Task: estimate the GGA-PBEsol result for Hf₂CaSrO₆ (Pmc2₁, #26).
Answer: unit-cell volume 260.5 Å³ and number of formula units Z 2

Q: What does rMS-RPBEl give for Ga₄NP₂Bi (R3m, #160)?
A: The unit-cell volume (hexagonal axes) is 501.6 Å³ and the number of formula units Z is 3.

Q: What does r²SCAN give for molybdenum(II) oxide (MoO) (C2/m, #12)?
A: The unit-cell volume is 187.4 Å³, the number of formula units Z is 8 and the volume per atom is 11.71 Å³.

Task: estimate the GGA-PBEsol result for In₂Zr₄N (I4₁/amd, #141).
Answer: unit-cell volume 531.2 Å³ and number of atoms in the cell 28

Q: What does PET-OMAD-S (machine-learned potential) give for Hg₄Cd₂Se₃S₃ (P1, #1)?
A: The unit-cell volume is 321.3 Å³ and the number of atoms in the cell is 12.

Q: What does GGA-PBEsol give for Pb₂TeS (P4/mmm, #123)?
A: The unit-cell volume is 119.7 Å³ and the number of atoms in the cell is 4.

Task: estimate the GGA-PBE result for Cu₉MnBaAs₄ (C2/m, #12).
Answer: unit-cell volume (60 atoms) 957.6 Å³ and volume per atom 15.96 Å³

Task: estimate the PET-OMat-S (machine-learned potential) result for Ni₃PtGe₂ (P6̄m2, #187).
Answer: unit-cell volume 78.99 Å³ and number of formula units Z 1

Q: What does r²SCAN give for silver sulfocyanide (AgSCN) (C2/c, #15)?
A: The unit-cell volume is 572.2 Å³ and the number of formula units Z is 8.

Q: What does r²SCAN give for Zn₂Mg₃S₂SeTe₂ (Cm, #8)?
A: The unit-cell volume is 515.0 Å³ and the number of atoms in the cell is 20.

Q: What does r²SCAN give for CuRb₂P (Cmcm, #63)?
A: The unit-cell volume (16 atoms) is 467.7 Å³.

Q: What does r²SCAN give for Ga₂Ni₉Mo (P4/mmm, #123)?
A: The unit-cell volume is 134.5 Å³ and the number of atoms in the cell is 12.